Computed values

Compound	Space group	System	Theory	WF [eV]
Ruddlesden-Popper Sr<sub>3</sub>Mo<sub>2</sub>O<sub>7</sub>	No. 139	(001)-oriented surface	r²SCAN	1.58
NbVSi	Pnma	(001) surface, 7.9 Å film	PBEsol	4.34
A15 Ti<sub>3</sub>Pt	-	(110)-oriented surface	r²SCAN	3.79
La<sub>2</sub>C<sub>2</sub>Cl	No. 15	(001)-oriented surface, Cl-terminated, with La beneath	r²SCAN	2.45
CeZnIn	No. 194	(10-10)-oriented surface, terminated by half a plane of Ce, with ZnIn beneath	r²SCAN	2.26
Ag<sub>3</sub>Sn<sub>2</sub>Ge<sub>3</sub>P<sub>6</sub>	No. 217	(100)-oriented surface, terminated by half a plane of Ge, with 2 Sn beneath	r²SCAN	4.76
Sc3SiS2	Immm	(011) surface, ending in S over Sc and S	r²SCAN	4.41
LiMg<sub>3</sub>Zn	No. 63	(001)-oriented surface	r²SCAN	3.90